Simulation summary

HSEsol gives Al3BC [Pnma] a theoretical smallest direct band-gap energy E_g,dir of 1.28 eV, a mass density of 2.89 g/cm^3 and a decomposition energy (negative if stable) of -63 meV per atom.

r2SCAN+rVV10 predicts that Na2ZrCl6 [R-3] has a V/N of 25.5 A^3/atom.

r2SCAN+rVV10 predicts that Cs2NbBrCl6 [P-1] has a splitting of the top two valence bands of 0.14 eV.

r²SCAN gives Y2CrO6 [C2/c] an energy above the hull (EAH) of 0.0 meV per atom, a crystal binding energy relative to isolated atoms of 6.20 eV/atom and a mass density of 4.90 g/cm^3.

r²SCAN predicts that BaZn(SO4)2 [P-3] (at 300 K) has a grain-interior phonon thermal conductivity parallel to a at 100 nm grain size of 1.6 W m-1 K-1, a phonon thermal conductivity in the b direction inside one 100 nm grain of 1.6 W m-1 K-1 and a c-axis lattice thermal conductivity of a single 100 nm grain of 1.2 W m-1 K-1.

r²SCAN gives NdPuZn2Sb2O2 [P4mm] a net moment of the non-4f electrons of 0.00 μB per formula unit.

r²SCAN gives Mg2GeSiSb4 [I-4] an electron effective mass m* of 0.38 m_e.

r²SCAN gives Ba2Al2Sn5 [P4/mmm] a 450 nm reflectance of 64 %, a 550 nm reflectance of 69 %, a 633 nm reflectance of 72 % and a 650 nm reflectance of 72 %.

r²SCAN gives Rh16W7MoO48 [Fmmm] a magnetic moment of 0.00 μ_B/atom.

r2SCAN+rVV10 shifted to the HSE06 gap predicts that Y2S3 [C2/c] has a theoretical blueshift of the absorption onset from the bandgap of 0.28 eV, a direct absorption onset at α = 10 μm⁻¹ of 3.52 eV, an α_dir(589 nm) of 0.00 per μm and a η_max of an ideal 0.5 μm thick solar cell (direct transitions only) of 4.8 %.

r2SCAN+rVV10 predicts that La6As2SeS3 [C2/m] has a real part of the dielectric function at 633 nm of 2.4 and a dielectric loss factor ε″ at 633 nm wavelength of 1.5.

r2SCAN+U gives BaMg30NiO32 [P4/mmm] a m*_h,∥c of 2.0 m_e.

r2SCAN+U predicts that Fe(SO4)F [C2/c] has an incompressibility of 64 GPa.

r²SCAN gives Zr2CoGa8 [P4/mmm] an interband ε_2 at 0.5 eV of 60, an interband ε_2 at 0.75 eV of 46, an interband ε_2 at 1 eV of 37, an interband ε_2 at 1.25 eV of 33, an interband ε_2 at 1.5 eV of 24 and an interband ε_2 at 2 eV of 23.

r2SCAN+rVV10 predicts that KNa2PuI6 [R3] has a local magnetic moment on Pu of 4.93 μ_B.

r²SCAN gives the (20-21) surface of Ta2NbCo9 [P-3m1] a surface energy of 2.55 J/m^2.

r²SCAN gives Fe14GaGe [Cmmm] a formation enthalpy of -0.04 eV/atom.

G₀W₀@r2SCAN gives Ca4Al5O10(AsO4) [Cm] (gap: G0W0) a minimum vertical gap from one-shot GW before the excitonic correction of 6.90 eV.

r2SCAN and r2SCAN+rVV10 predicts that BaYAuTe2S [Cmcm] (remark: has imaginary modes) has an optical permittivity ε_opt of 8.36, an optical index n of 2.89, a n_max − n_min of 0.111, an optical reflectivity at photon energies below E_g of 0.236, an α_e of 29.1 Å³ per formula unit and a frequency of the highest polar LO mode of 246 1/cm.

r²SCAN predicts that SmIrIn [Pnma] has a formation enthalpy of -0.79 eV/atom.

r²SCAN gives CoNi2Pd [R3m] a saturation magnetisation μ_0M_s of 0.91 T and a spin polarisation at the Fermi level of -67 %.

r²SCAN predicts that RhCuSn4 [I4/mcm] has a V_zz(Sn) of -5.15 ×10²¹ V/m² and an asymmetry parameter of the electric field gradient at Sn of 0.79.

HSE06 predicts that a Ba atom occupying a La lattice site (site 1 of 2) in MgLa3In12 [P4/mmm] (1 in 6) has a substitution energy E_sub of 1.27 eV.

r2SCAN + spin-orbit coupling gives Ra2MgMoO6 [Fm-3m] a VB spin splitting of 0.00 meV, a valence-band spin-splitting coefficient α of 0.00 eV Å, a spin-orbit-induced spin splitting in the conduction band of 0.00 meV and a CB spin-splitting coefficient α of 0.00 eV Å.